Compound; Space group; Method; Remark; Result
Cr3Fe; Cmcm; MVS; "doubtful; another spin order may be lower"; magnetic moment 1.41 μB per formula unit
orthorhombic zirconium cobalt hydride (ZrCoH3); Cmcm, #63; r2SCAN; -; net moment 0.00 μB/formula unit
hexagonal InLu3C; P63/mmc, #194; r2SCAN; -; net magnetic moment 0.00 μB per formula unit
trigonal BaZn2P2O8; P-3, #147; r2SCAN; -; total magnetic moment 0.00 μB per formula unit
La2SnTe3; P-4m2; r²SCAN+rVV10; -; net moment 0.00 μB/formula unit
monoclinic NpLiCl6; C2/m, #12; r²SCAN+rVV10; -; total magnetic moment 0.00 μB/formula unit
L21 TiRh2Mn; -; PBEsol; -; magnetic moment 4.77 μB/formula unit
rhombohedral Fe3Y; R-3m, #166; revTPSS; -; net moment per formula unit 5.41 μB
rhombohedral potassium chromite (KCrO2); R-3m, #166; r²SCAN+U; -; net magnetic moment 0.00 μB/formula unit
hexagonal InMgSc; P-62m, #189; r²SCAN+rVV10; -; net magnetic moment 0.00 μB per formula unit
AgCuZnGeTe4; I-4; HSE06; -; total magnetic moment 0.00 μB per formula unit
trigonal HfLi2N2; P-3m1, #164; r2SCAN; -; total spin moment 0.00 μB/formula unit